First-principles data

trigonal Zn3SiO2F6 [P-3m1] | r²SCAN+D3(BJ) | conduction-band effective mass 0.50 m_0
Sc5AlGaN7 [R3m] | r2SCAN meta-GGA | enthalpy of formation -1.77 eV per atom
MgIrP [Pnma] | r2SCAN meta-GGA | mean atomic volume 14.8 Å³/atom
trigonal LaScP2O8 [P-3m1], (10-12) face, O-terminated, with PO3 beneath | r2SCAN meta-GGA | displacement of surface oxygen atoms away from the middle of the slab -0.93 angstrom
monoclinic C2H8Cl2CuN4 [C2/c] | r²SCAN+rVV10 | ΔE_hull 278 meV per atom | atomization energy per atom 3.76 eV per atom | density 1.99 g/cc
monoclinic Ru3La6Te [P2_1/m] | r2SCAN meta-GGA | La-5d N(EF) per eV per La atom 0.53 | La-4f N(EF) per eV per La atom 0.036 | Ru-4d N(EF) per eV per Ru atom 0.16 | Te-5s N(EF) per eV per Te atom 0.007 | Te-5p N(EF) per eV per Te atom 0.078
ScReC2 [P63/mmc] | r2SCAN meta-GGA | ωp,a 2.38 eV | plasma frequency along the b axis 2.38 eV | intraband plasma frequency for c-axis polarisation 0.28 eV
monoclinic K4Ti2(O2)2F8·H2O [C2/c] | r2SCAN meta-GGA | hole effective mass along b 14 m_0 | hole mass 14° off the bc-plane normal 34 m_0
tetragonal SnBe2GeP4 [I-4], Be on the Ge site, defect formation energy minimized over growth conditions | r²SCAN with HSE06 band edges (remark: further charges may be stable) | ΔHf (EF = E_VBM + Eg/2) 0.71 eV
Fr5NaBr6 [C2/m] | r²SCAN+rVV10 | ⟨q_Bader⟩(Fr) 0.84 e | ⟨q_Bader⟩(Na) 0.90 e | ⟨q_Bader⟩(Br) -0.85 e
monoclinic LuP5O14 [C2/c] | r2SCAN meta-GGA | hole mass parallel to the c-axis 4.2 m_0 | a-axis hole effective mass 11 m_0 | hole effective mass along b 16 m_0
monoclinic Zn2CuCa8 [C2/m] | r2SCAN meta-GGA | Cu 3d electron count per atom (filled states) 9.9 | EF-referenced center of mass of the occupied Cu 3d partial DOS -2.70 eV | Zn 3d electron count per atom (filled states) 10 | EF-referenced center of mass of the occupied Zn 3d partial DOS -7.07 eV
CoAsS [Pmn21], at 300 K | r2SCAN meta-GGA | frequency ω at which the normalized cumulative κL reaches 50% 110 cm⁻¹ | frequency ω at which the normalized cumulative κL reaches 90% 215 cm⁻¹
trigonal Mo2ScNaO8 [P-3m1] | r2SCAN meta-GGA | nearest-neighbour bond length d(Mo–O) 1.71 angstrom | nearest-neighbour bond length d(Sc–O) 2.09 angstrom | nearest-neighbour bond length d(Na–O) 2.53 angstrom
Li2NpO4 [Imma] | r2SCAN meta-GGA | conduction-band effective mass 5.30 m_0
monoclinic InMgKAs2 [C2/m] | r²SCAN+rVV10 | mh* (14° from a) 0.55 m_0 | hole effective mass along b 0.69 m_0 | hole eff. mass (14° from ab-plane normal) 2.8 m_0